indium gallium phosphide (In7GaP8) (F-43m, No. 216), point defect Va_Ga, optimal growth conditions for forming the defect / r²SCAN+rVV10 with HSE06 band edges (remark: further charges may be stable) / defect formation energy at the valence band maximum (q = +1) 1.59 eV / defect formation energy at the valence band maximum (q = 0) 2.83 eV / defect formation energy at the valence band maximum (q = -1) 3.96 eV / defect formation energy at the valence band maximum (q = -2) 4.98 eV / defect formation energy at the valence band maximum (q = -3) 5.67 eV
RbZn(HSeO3)2Cl (P2/c, No. 13), hole carriers / r²SCAN with spin–orbit coupling (remark: The holes are so heavy that they may hop rather than move in bands, which the calculation assumes) / maximum S²σ/τ at 300 K 9.1 ×10¹⁰ W/(m K² s) / maximum S²σ/τ at 600 K 11 ×10¹⁰ W/(m K² s) / maximum S²σ/τ at 900 K 11 ×10¹⁰ W/(m K² s)
tin germanide (Sn3Ge) (P-4m2, No. 115) / r²SCAN / bulk modulus K 48 GPa
lithium bismuth iridium oxide (LiBi2IrO6) (P21/c, No. 14) / r²SCAN / E_f -1.29 eV per atom
BaGa(PO4)2 (P-3, No. 147) / HSE06 / theoretical band gap in one spin channel 7.63 eV
FeAsTe (P21/c) / r²SCAN / mh* (∥ b) 2.0 mₑ / effective mass of holes at 7° to the a-axis 2.2 mₑ / mh at 7° to the (001) plane normal 4.5 mₑ
Y3Rh2Ga intermetallic (P4/mmm, No. 123) / r²SCAN / Y–Rh nearest-neighbor distance 2.96 angstrom / Y–Ga nearest-neighbor distance 3.08 angstrom
Cu2CdGeTeS3 (Cm, No. 8), point defect N_Te, optimal growth conditions for forming the defect / r²SCAN with HSE06 band edges / defect formation energy at the valence band maximum (q = 0) 3.21 eV / defect formation energy at the valence band maximum (q = -1) 3.26 eV
TiFe4Co4 intermetallic (I4/mmm, No. 139), (332) slab / r²SCAN / electron work function 4.12 eV
Pt9AuSn2 intermetallic (P4/mmm, No. 123) / r²SCAN / Fermi-level density of states g(EF) in the presence of SOC 0.70 per eV per atom
CrI2Cl (C2/m) / r²SCAN+U+rVV10 / me* (14° from [001]) 0.99 mₑ / b-axis electron effective mass 3.9 mₑ / electron mass in a direction 14° away from the perpendicular to the b–c plane 4.9 mₑ
ZrFeIr4Zn2 intermetallic (P4/mmm, No. 123) / r²SCAN / electric field gradient (EFG) Vzz at zirconium nuclei 0.23 ×10²¹ V/m² / quadrupole asymmetry parameter for zirconium 0.00 / magnitude of CQ(Zr) 0.995 MHz / highest pure quadrupole resonance frequency of zirconium 0.298 MHz